{"compound": "Cu₂PO₄F", "space_group": "C2/c", "method": "DFT-r2SCAN", "Cv (T = 50 K) [J/(mol K)]": 24.8, "Cv (T = 100 K) [J/(mol K)]": 64.8, "Cv (T = 200 K) [J/(mol K)]": 115.2, "Cv (T = 298 K) [J/(mol K)]": 142.4, "Cv (T = 600 K) [J/(mol K)]": 178.4, "Cv (T = 1000 K) [J/(mol K)]": 191.2}